Calculated properties

Q: What does GGA-PBEsol give for cubic Rh7 V1 (Fm$\bar{3}$m, No. 225)?
A: The volume of the conventional unit cell (32 atoms) is 427.9 Å³.

Q: What does r2SCAN+rVV10 give for LiNbO3-type ZnSnO$_3$?
A: The volume of the conventional unit cell (hexagonal axes, Z = 6) is 334.5 Å³ and the volume per atom is 11.15 Å³.

Q: What does GGA-PBE give for monoclinic Co3 Cu2 Ni1 (Cm, No. 8)?
A: The volume of the conventional unit cell (Z = 2) is 135.1 Å³.

Task: estimate the GGA-PBEsol result for monoclinic ordered CuGa$_{0.5}$Al$_{0.5}$SSe (C2, No. 5).
Answer: volume of the conventional unit cell 315.1 Å³ and number of atoms in the cell 16

Q: What does r²SCAN give for triclinic Cs8 Ge1 S16 Zn11 (P1, No. 1)?
A: The volume of the conventional unit cell (Z = 1) is 944.3 Å³.

Q: What does HSE06+D3 give for AlSiAsSe (P-3m1)?
A: The volume of the conventional unit cell (8 atoms) is 181.0 Å³.

Task: estimate the r²SCAN result for cubic Cu3 Ge1 (Pm$\bar{3}$m, No. 221).
Answer: volume of the conventional unit cell 49.57 Å³, number of formula units Z 1 and volume per atom 12.39 Å³

Task: estimate the GGA-PBE result for rhombohedral Bi1 K1 O3 (R$\bar{3}$, No. 148).
Answer: volume of the conventional unit cell (hexagonal axes) 537.3 Å³, number of atoms in the cell 30 and volume per atom 17.91 Å³

Q: What does r2SCAN+rVV10 give for hexagonal Ge1 Ir3 Si2 Ti3 (P$\bar{6}$2m, No. 189)?
A: The volume of the conventional unit cell is 132.5 Å³ and the number of atoms in the cell is 9.

Q: What does r²SCAN give for cubic Fe4 Sb12 Sr1 (Im$\bar{3}$, No. 204)?
A: The volume of the conventional unit cell is 785.1 Å³, the number of atoms in the cell is 34 and the volume per atom is 23.09 Å³.

Q: What does r2SCAN+U+rVV10 give for K3MgMn2Cl9 (P-3m1)?
A: The volume of the conventional unit cell is 369.8 Å³ and the number of atoms in the cell is 15.

Task: estimate the r²SCAN result for trigonal C2 Mo1 Ta2 V1 (P3m1, No. 156).
Answer: volume of the conventional unit cell 76.42 Å³, number of atoms in the cell 6 and volume per atom 12.74 Å³

Task: estimate the GGA-PBEsol result for cubic As1 Bi1 Cu6 S8 (F$\bar{4}$3m, No. 216).
Answer: volume of the conventional unit cell (64 atoms) 1214 Å³

Task: estimate the r2SCAN+U result for Ni3Cr2Sb(PO4)6 (R3).
Answer: volume of the conventional unit cell (hexagonal axes) 1269 Å³ and number of formula units Z 3

Task: estimate the HSE06+D3 result for orthorhombic Cl3 Li1 Pb1 (Cmc2$_1$, No. 36).
Answer: volume of the conventional unit cell (Z = 4) 522.6 Å³

Q: What does r2SCANh give for PtCu3 (Pm-3m)?
A: The volume of the conventional unit cell (4 atoms) is 50.00 Å³.

Q: What does r2SCAN+SOC give for HfPdCuSi2 (I-4m2)?
A: The volume of the conventional unit cell is 147.8 Å³ and the number of formula units Z is 2.

Task: estimate the r2SCAN+D3(BJ)-ATM result for monoclinic ordered In$_{0.5}$Al$_{0.25}$Ga$_{0.25}$P$_{0.75}$As$_{0.25}$ (Cm, No. 8).
Answer: volume of the conventional unit cell 371.8 Å³, number of atoms in the cell 16 and volume per atom 23.24 Å³

Task: estimate the GGA-PBEsol result for orthorhombic As1 La2 Ni2 Sb1 (Amm2, No. 38).
Answer: volume of the conventional unit cell 257.6 Å³ and number of formula units Z 2

Q: What does PET-OMat-S (machine-learned potential) give for tetragonal O6 S1 W1 (P4/mmm, No. 123)?
A: The volume of the conventional unit cell is 100.7 Å³ and the number of formula units Z is 1.

Q: What does HSE06+D3(BJ) give for monoclinic Pt2 S2 Se3 Sn1 Te1 (Cm, No. 8)?
A: The volume of the conventional unit cell (18 atoms) is 373.9 Å³ and the volume per atom is 20.77 Å³.

Task: estimate the GGA-PBEsol result for tetragonal I1 Mg1 Sc1 Se2 (I$\bar{4}$m2, No. 119).
Answer: volume of the conventional unit cell 289.1 Å³ and number of formula units Z 2

Q: What does HSE06+D3(BJ) give for orthorhombic Ga1 In1 S2 Se1 (Cmc2$_1$, No. 36)?
A: The volume of the conventional unit cell is 448.5 Å³, the number of atoms in the cell is 20 and the volume per atom is 22.42 Å³.

Task: estimate the PET-OMAD-S (machine-learned potential) result for trigonal Ga1 In2 P3 (P3m1, No. 156).
Answer: volume of the conventional unit cell 141.9 Å³ and number of atoms in the cell 6

Task: estimate the PET-MAD-S 1.6 (machine-learned potential) result for rhombohedral Ge1 Hf1 N8 Si4 (R3m, No. 160).
Answer: volume of the conventional unit cell (hexagonal axes, 42 atoms) 394.4 Å³

Task: estimate the PET-OMAD-S (machine-learned potential) result for TaCu3 (P4/mmm).
Answer: volume of the conventional unit cell 51.83 Å³ and number of formula units Z 1

Q: What does PET-OMat-S (machine-learned potential) give for monoclinic Cr2 Te4 V1 (C2/m, No. 12)?
A: The volume of the conventional unit cell (14 atoms) is 341.7 Å³.

Q: What does GGA-PBEsol give for tetragonal Dy1 Ni2 Si2 (I4/mmm, No. 139)?
A: The volume of the conventional unit cell is 145.0 Å³ and the number of atoms in the cell is 10.

Q: What does SevenNet-0+D3(BJ) (machine-learned potential) give for Pb2HfTiO6 (P4/mmm)?
A: The volume of the conventional unit cell is 132.6 Å³ and the number of formula units Z is 1.

Task: estimate the MEAM (force field) result for beta-Co.
Answer: volume of the conventional unit cell (4 atoms) 44.24 Å³

Q: What does r²SCAN give for orthorhombic Mg1 O4 Tc1 Zn1 (Imm2, No. 44)?
A: The volume of the conventional unit cell (28 atoms) is 302.1 Å³ and the volume per atom is 10.79 Å³.

Task: estimate the r²SCAN result for LiCeIr (Pnma).
Answer: volume of the conventional unit cell (12 atoms) 232.3 Å³ and volume per atom 19.36 Å³